{"formula": "RuZn3Cd3", "sg": "No. 12", "xc": "PET-OMat-S (machine-learned potential)", "unit cell volume [Å³]": 257.9, "number of formula units Z": 2, "volume per atom [Å³]": 18.42}